When YTiB4 [P6/mmm] is calculated with r²SCAN, the average Bader volume per Y atom is 13.4 Å^3, the average Bader volume per Ti atom is 8.4 Å^3 and the average Bader volume per B atom is 9.8 Å^3. We ran r²SCAN+SOC on BaAg2GeSeS3 [#1] (remark: The undoped crystal's own electrons and holes change the coefficient by 10 μV/K or more up to 10¹⁸ per cm³ at 900 K, and the second set's often at heavier doping and lower temperature too. Those values hang on the gap, and on giving electrons and holes the same relaxation time. r2SCAN usually makes a gap too narrow. HSE06 gives these bands a gap of 1.46 eV) and found that its intrinsic electrical conductivity in the most conductive direction divided by the relaxation time at 600 K is 0.00062 ×10¹⁸ per Ω m s, its intrinsic electrical conductivity in the most conductive direction divided by the relaxation time at 900 K is 0.022 ×10¹⁸ per Ω m s, its σ2/τ (undoped, 600 K) is 0.00051 ×10¹⁸ per Ω m s, its σ2/τ (undoped, 900 K) is 0.018 ×10¹⁸ per Ω m s, its intrinsic conductivity per relaxation time σ/τ at 600 K along the least conductive axis is 0.00037 ×10¹⁸ per Ω m s and its intrinsic conductivity per relaxation time σ/τ at 900 K along the least conductive axis is 0.013 ×10¹⁸ per Ω m s.